Simulation summary

Task: estimate the r2SCAN+rVV10 result for Hg₆TiAs₄Cl₇ in Pa3̄, No. 205.
Answer: energy above hull 0.0 meV/atom, cohesive energy 2.54 eV/atom, density 6.74 g/cm³ and formation energy with spin-orbit coupling -0.830 eV/atom

Task: estimate the r²SCAN result for the MnP-type WP(100) surface (top layer P, then W).
Answer: surface energy 2.40 J/m²

Task: estimate the HSE06+BSE result for Rb₂SeCl₆ in Fm3̄m, No. 225.
Answer: binding energy of the lowest direct exciton 1.031 eV and energy of the lowest bright exciton 2.718 eV

Task: estimate the r²SCAN result for MnRhCu₁₄ in Amm2, No. 38.
Answer: volume 11.8 Å³ per atom

Task: estimate the PET-OMAD-S+D3(BJ) (machine-learned potential) result for ordered Mg₀.₄Cd₀.₆S in R3̄m, No. 166 (biaxial ε∥ = -1%, (101̄0) plane).
Answer: volume 18.0 Å³ per atom

Task: estimate the revPBE0 result for Al₆Se₅S in P3m1, No. 156 (pressure: 1 GPa).
Answer: calculated band gap 2.58 eV

Task: estimate the r2SCAN+U result for Mn₅(PO₄)₂(P₂O₇)₂ in P2₁/c, No. 14.
Answer: states at the Fermi level per eV per atom of its element (Mn 3d) 0.38, states at the Fermi level per eV per atom of its element (P 3p) 0.006 and states at the Fermi level per eV per atom of its element (O 2p) 0.066

Task: estimate the r²SCAN result for BaSrCu₂P₂ in P3̄m1, No. 164.
Answer: field gradient Vzz (Ba) -11.1 ×10²¹ V/m², field gradient's asymmetry (Ba) 0.00, quadrupole coupling size (Ba) 63.2 MHz, highest NQR line (Ba) 31.6 MHz, field gradient Vzz (Sr) -2.56 ×10²¹ V/m² and field gradient's asymmetry (Sr) 0.00

Task: estimate the r2SCAN+SOC result for Hf₅ZrO₆ in P6̄, No. 174.
Answer: volume 12.5 Å³ per atom

Task: estimate the r²SCAN result for Cu₂NbO₃ in P2₁/m, No. 11.
Answer: volume 12.8 Å³ per atom

Q: What does r2SCAN+U and HSE06 give for ZnNiMnO4 in P4122?
A: The elastic constant (C11) is 305 GPa, the elastic constant (C12) is 117 GPa, the elastic constant (C13) is 155 GPa, the elastic constant (C33) is 252 GPa, the elastic constant (C44) is 92.7 GPa and the elastic constant (C66) is 55.0 GPa.

Task: estimate the r2SCAN+U result for NiZr(BO₃)₂ in R3̄, No. 148.
Answer: shear modulus 83 GPa and Young's modulus 214 GPa